Computed values

Cs4IF3 (Pm-3m) by GGA-PBEsol → unit cell volume 305.1 Å³, number of atoms in the cell 8, volume per atom 38.14 Å³
ordered In0.5Al0.5As0.375Sb0.625 (Pmm2) by PET-OMat-S (machine-learned potential) → unit cell volume 488.1 Å³, number of atoms in the cell 16, volume per atom 30.51 Å³
CsRbHgTe (F-43m) by GGA-PBEsol → unit cell volume (16 atoms) 647.6 Å³
KLaTe2 (R-3m) by GGA-PBEsol → unit cell volume (hexagonal axes) 450.5 Å³, number of atoms in the cell 12
B2 CoFe by revTPSS → unit cell volume 22.15 Å³, number of formula units Z 1
FeW4(N2)2(N3)22Br (P1) by r2SCAN+rVV10 → unit cell volume (Z = 1) 1113 Å³
MnNi6As (P4/mmm) by r2SCAN+rVV10 → unit cell volume (8 atoms) 88.80 Å³
copper aluminum ditelluride (R-3m) by PET-OMAD-S (machine-learned potential) → unit cell volume (hexagonal axes) 260.0 Å³, number of atoms in the cell 12
Nb2Ru3In (P4/mmm) by r2SCAN meta-GGA → unit cell volume (6 atoms) 96.13 Å³, volume per atom 16.02 Å³
Co6Fe3Al2In (Immm) by r2SCAN meta-GGA → unit cell volume (24 atoms) 286.0 Å³
Ga2Al2PAs3 (Pmm2) by GFN1-xTB (tight binding) → unit cell volume 179.9 Å³, number of formula units Z 1, volume per atom 22.48 Å³
Gd2CuO4 (I4/mmm) by r2SCAN meta-GGA → unit cell volume 178.6 Å³, number of formula units Z 2, volume per atom 12.76 Å³
ordered Mg0.25Cd0.75S0.5Te0.5 (Cm) by PET-OMat-S (machine-learned potential) → unit cell volume 480.5 Å³, number of atoms in the cell 16, volume per atom 30.03 Å³
melilite-type Ba2CuGe2O7 by r2SCAN meta-GGA → unit cell volume (Z = 2) 392.6 Å³
Heusler Co2TiSn (Fm-3m) by rVV10 → unit cell volume (16 atoms) 228.8 Å³
MoCrO6 (Amm2) by optB88-vdW → unit cell volume (Z = 2) 227.6 Å³
TiMoNiGa5 (Pmm2) by GGA-PBEsol → unit cell volume 114.8 Å³, number of formula units Z 1, volume per atom 14.35 Å³
Ga5PAs2Sb2 (R3m) by PET-OMAD-S (machine-learned potential) → unit cell volume (hexagonal axes) 731.8 Å³, number of formula units Z 3, volume per atom 24.39 Å³
Sr2Pd2In (C2/c) by GGA-PBEsol → unit cell volume 497.0 Å³, number of formula units Z 4
Sr2PtN (Cmcm) by rev-vdW-DF2 → unit cell volume 363.8 Å³, number of atoms in the cell 16
ordered Cd0.5Hg0.5Se0.5Te0.5 (P3m1) by Stillinger-Weber (force field) → unit cell volume 246.2 Å³, number of atoms in the cell 8
RbPt2S3 (R-3m) by HSE06 hybrid DFT → unit cell volume (hexagonal axes, Z = 6) 887.8 Å³
ordered Ba0.6875Sr0.25Ca0.0625O (I4/mmm) by r2SCAN0 → unit cell volume (64 atoms) 1256 Å³, volume per atom 19.62 Å³
Sc2AlN3 (I4/mmm) by PET-OMat-S+D3(BJ) (machine-learned potential) → unit cell volume 124.7 Å³, number of atoms in the cell 12